With r2SCAN+U, we obtain for NiFeO(PO₄) (Pnma, orthorhombic) (calculated at 300 K) an a-axis lattice thermal conductivity of 4.0 W m-1 K-1, a phonon thermal conductivity along b of 6.4 W m-1 K-1 and a lattice part of the thermal conductivity along c of 4.3 W m-1 K-1.

Calculations on ZrTe₃ (P2₁/m, monoclinic) (calculated at 600 K) with r2SCAN+rVV10 (remark: metallic, and in good metals electrons carry most of the heat; by PBEsol + spin-orbit coupling, their part is 18 W/(m K) at 300 K; the lattice part leaves out scattering by electrons, so may be too high) yield a κL of 2.0 W m-1 K-1, a lattice thermal conductivity κ_pure of isotopically pure material of 2.0 W m-1 K-1, a κph with boundary scattering for 100 nm grains of 1.6 W m-1 K-1, a thermal diffusivity due to phonons of 1.4 mm²/s, a constant-volume volumetric heat capacity ρc_v of 1.39 MJ/(m³ K) and a heat-capacity-weighted anharmonic linewidth-to-frequency ratio in percent of 4.3.

Calculations on VB₂O₄ (C2/c, monoclinic) (calculated at 600 K) with r2SCAN+U yield an a-axis lattice thermal conductivity of 16 W m-1 K-1, a phonon thermal conductivity along b of 18 W m-1 K-1 and a lattice part of the thermal conductivity along c of 23 W m-1 K-1.

Calculations on BaMn₂O₄ (P2₁/m, monoclinic) (calculated at 600 K) with r2SCAN+U yield a κL of 3.1 W m-1 K-1, a lattice thermal conductivity κ_pure of isotopically pure material of 3.1 W m-1 K-1, a κph with boundary scattering for 100 nm grains of 2.8 W m-1 K-1, a thermal diffusivity due to phonons of 1.1 mm²/s, a constant-volume volumetric heat capacity ρc_v of 2.79 MJ/(m³ K) and a heat-capacity-weighted anharmonic linewidth-to-frequency ratio in percent of 5.9.

With r2SCAN+rVV10, we obtain for ordered Ba₃As₀.₅P₁.₅ (R3, rhombohedral) (calculated at 300 K) a κL of 1.1 W m-1 K-1, a lattice thermal conductivity κ_pure of isotopically pure material of 1.1 W m-1 K-1, a κph with boundary scattering for 100 nm grains of 0.82 W m-1 K-1, a thermal diffusivity due to phonons of 1.2 mm²/s, a constant-volume volumetric heat capacity ρc_v of 0.97 MJ/(m³ K) and a heat-capacity-weighted anharmonic linewidth-to-frequency ratio in percent of 3.0.

With r2SCAN meta-GGA, we obtain for Sr2ZnGe2OS6 (P-421m) (at 300 K) a κL of 2.0 W m-1 K-1, a lattice thermal conductivity κ_pure of isotopically pure material of 2.0 W m-1 K-1, a κph with boundary scattering for 100 nm grains of 1.3 W m-1 K-1, a thermal diffusivity due to phonons of 1.2 mm²/s, a constant-volume volumetric heat capacity ρc_v of 1.59 MJ/(m³ K) and a heat-capacity-weighted anharmonic linewidth-to-frequency ratio in percent of 2.4.

With r2SCAN meta-GGA, we obtain for Ag₂ScInO₄ (P-3m1, trigonal) (calculated at 600 K) a κL of 9.1 W m-1 K-1, a lattice thermal conductivity κ_pure of isotopically pure material of 9.1 W m-1 K-1, a κph with boundary scattering for 100 nm grains of 6.4 W m-1 K-1, a thermal diffusivity due to phonons of 3.3 mm²/s, a constant-volume volumetric heat capacity ρc_v of 2.75 MJ/(m³ K) and a heat-capacity-weighted anharmonic linewidth-to-frequency ratio in percent of 8.0.

With r2SCAN meta-GGA, we obtain for hexagonal BaAl₂O₄ (P6₃, hexagonal) (calculated at 300 K) an a-axis lattice thermal conductivity of 0.98 W m-1 K-1, a phonon thermal conductivity along b of 0.98 W m-1 K-1 and a lattice part of the thermal conductivity along c of 2.2 W m-1 K-1.

With r2SCAN+U, we obtain for MnOF (Imma) (at 300 K) a κL of 10 W m-1 K-1, a lattice thermal conductivity κ_pure of isotopically pure material of 10 W m-1 K-1, a κph with boundary scattering for 100 nm grains of 7.4 W m-1 K-1, a thermal diffusivity due to phonons of 4.0 mm²/s, a constant-volume volumetric heat capacity ρc_v of 2.61 MJ/(m³ K) and a heat-capacity-weighted anharmonic linewidth-to-frequency ratio in percent of 2.9.

With r2SCAN+U, we obtain for CuNiF₆ (R-3, rhombohedral) (calculated at 600 K) a κL of 5.6 W m-1 K-1, a lattice thermal conductivity κ_pure of isotopically pure material of 5.6 W m-1 K-1, a κph with boundary scattering for 100 nm grains of 4.8 W m-1 K-1, a thermal diffusivity due to phonons of 1.6 mm²/s, a constant-volume volumetric heat capacity ρc_v of 3.50 MJ/(m³ K) and a heat-capacity-weighted anharmonic linewidth-to-frequency ratio in percent of 4.4.

Calculations on HfSnO₄ (Cmmm, orthorhombic) (calculated at 600 K) with r2SCAN meta-GGA yield an a-axis lattice thermal conductivity of 12 W m-1 K-1, a phonon thermal conductivity along b of 11 W m-1 K-1 and a lattice part of the thermal conductivity along c of 21 W m-1 K-1.

Calculations on MgGaAlTe₂Se₂ (C2, monoclinic) (calculated at 600 K) with r2SCAN+rVV10 yield an a-axis lattice thermal conductivity of 2.5 W m-1 K-1, a phonon thermal conductivity along b of 2.9 W m-1 K-1 and a lattice part of the thermal conductivity along c of 2.5 W m-1 K-1.

With r2SCAN meta-GGA, we obtain for Ga₇BN₈ (Cm, monoclinic) (calculated at 600 K) a κL of 19 W m-1 K-1, a lattice thermal conductivity κ_pure of isotopically pure material of 19 W m-1 K-1, a κph with boundary scattering for 100 nm grains of 11 W m-1 K-1, a thermal diffusivity due to phonons of 5.5 mm²/s, a constant-volume volumetric heat capacity ρc_v of 3.49 MJ/(m³ K) and a heat-capacity-weighted anharmonic linewidth-to-frequency ratio in percent of 1.4.

With r2SCAN meta-GGA, we obtain for SrGeOS (Pbcm, orthorhombic) (calculated at 300 K) a κL of 5.3 W m-1 K-1, a lattice thermal conductivity κ_pure of isotopically pure material of 5.3 W m-1 K-1, a κph with boundary scattering for 100 nm grains of 3.4 W m-1 K-1, a thermal diffusivity due to phonons of 3.1 mm²/s, a constant-volume volumetric heat capacity ρc_v of 1.69 MJ/(m³ K) and a heat-capacity-weighted anharmonic linewidth-to-frequency ratio in percent of 2.0.

Calculations on Mg₂MnTaO₆ (P1, triclinic) (calculated at 300 K) with r2SCAN+U yield an a-axis lattice thermal conductivity of 7.5 W m-1 K-1, a phonon thermal conductivity along b of 7.2 W m-1 K-1 and a lattice part of the thermal conductivity along c of 8.3 W m-1 K-1.

Calculations on TaIrSi (F-43m) (at 600 K) with r2SCAN meta-GGA yield a κL of 23 W m-1 K-1, a lattice thermal conductivity κ_pure of isotopically pure material of 23 W m-1 K-1, a κph with boundary scattering for 100 nm grains of 12 W m-1 K-1, a thermal diffusivity due to phonons of 9.9 mm²/s, a constant-volume volumetric heat capacity ρc_v of 2.34 MJ/(m³ K) and a heat-capacity-weighted anharmonic linewidth-to-frequency ratio in percent of 0.62.

Calculations on BaYAgSe₃ (Cmcm, orthorhombic) (calculated at 300 K) with r2SCAN+rVV10 yield a κL of 1.8 W m-1 K-1, a lattice thermal conductivity κ_pure of isotopically pure material of 1.9 W m-1 K-1, a κph with boundary scattering for 100 nm grains of 1.4 W m-1 K-1, a thermal diffusivity due to phonons of 1.2 mm²/s, a constant-volume volumetric heat capacity ρc_v of 1.51 MJ/(m³ K) and a heat-capacity-weighted anharmonic linewidth-to-frequency ratio in percent of 2.1.

Calculations on BaFe(SeO4)2 (P-1) (at 300 K) with r2SCAN+U yield a κL of 2.0 W m-1 K-1, a lattice thermal conductivity κ_pure of isotopically pure material of 2.0 W m-1 K-1, a κph with boundary scattering for 100 nm grains of 1.7 W m-1 K-1, a thermal diffusivity due to phonons of 0.90 mm²/s, a constant-volume volumetric heat capacity ρc_v of 2.23 MJ/(m³ K) and a heat-capacity-weighted anharmonic linewidth-to-frequency ratio in percent of 3.3.

Calculations on BaRhIrO₆ (P312, trigonal) (calculated at 300 K) with r2SCAN meta-GGA yield an a-axis lattice thermal conductivity of 5.4 W m-1 K-1, a phonon thermal conductivity along b of 5.4 W m-1 K-1 and a lattice part of the thermal conductivity along c of 2.2 W m-1 K-1.

With r2SCAN+rVV10, we obtain for Pd₃As₂S₈ (P-3m1, trigonal) (calculated at 300 K) a κL of 2.3 W m-1 K-1, a lattice thermal conductivity κ_pure of isotopically pure material of 2.3 W m-1 K-1, a κph with boundary scattering for 100 nm grains of 1.4 W m-1 K-1, a thermal diffusivity due to phonons of 1.4 mm²/s, a constant-volume volumetric heat capacity ρc_v of 1.56 MJ/(m³ K) and a heat-capacity-weighted anharmonic linewidth-to-frequency ratio in percent of 1.2.

With r2SCAN+rVV10, we obtain for Ba₄GeI₄ (C2/m, monoclinic) (calculated at 300 K) a κL of 0.96 W m-1 K-1, a lattice thermal conductivity κ_pure of isotopically pure material of 0.97 W m-1 K-1, a κph with boundary scattering for 100 nm grains of 0.74 W m-1 K-1, a thermal diffusivity due to phonons of 1.1 mm²/s, a constant-volume volumetric heat capacity ρc_v of 0.88 MJ/(m³ K) and a heat-capacity-weighted anharmonic linewidth-to-frequency ratio in percent of 2.3.

Calculations on CdIn4As4Se (R3m) (at 300 K) with r2SCAN+rVV10 yield a κL of 9.7 W m-1 K-1, a lattice thermal conductivity κ_pure of isotopically pure material of 9.8 W m-1 K-1, a κph with boundary scattering for 100 nm grains of 4.1 W m-1 K-1, a thermal diffusivity due to phonons of 6.9 mm²/s, a constant-volume volumetric heat capacity ρc_v of 1.40 MJ/(m³ K) and a heat-capacity-weighted anharmonic linewidth-to-frequency ratio in percent of 1.4.

Calculations on PdSiSe₃ (C2/m, monoclinic) (calculated at 600 K) with r2SCAN+rVV10 yield a κL of 3.9 W m-1 K-1, a lattice thermal conductivity κ_pure of isotopically pure material of 4.0 W m-1 K-1, a κph with boundary scattering for 100 nm grains of 3.1 W m-1 K-1, a thermal diffusivity due to phonons of 2.3 mm²/s, a constant-volume volumetric heat capacity ρc_v of 1.69 MJ/(m³ K) and a heat-capacity-weighted anharmonic linewidth-to-frequency ratio in percent of 1.9.

Calculations on Sr₂OTe (P4/nmm, tetragonal) (calculated at 300 K) with r2SCAN+rVV10 yield an a-axis lattice thermal conductivity of 5.2 W m-1 K-1, a phonon thermal conductivity along b of 5.2 W m-1 K-1 and a lattice part of the thermal conductivity along c of 3.4 W m-1 K-1.